Calculated properties

With r²SCAN, we obtain for Mo4AlC2As in P-6m2 (on the lattice of Nb4AlC2As) a density of states within about 0.2 eV of the Fermi energy of 0.646 states/eV per atom.